1. K4W2O6S2·3H2O [C2/c]: r2SCAN meta-GGA energy above hull 0.0 meV/atom, cohesive energy 4.49 eV/atom, density 3.24 g/cm³, formation energy with spin-orbit coupling -1.672 eV/atom